Simulation summary

* Ca5Bi3O12 (space group P-62m), V_{O}^{0} center (3-fold site), 40-atom cell: WC electronic density of states near the Fermi level (within about 0.4 eV) 0.116 states/eV per atom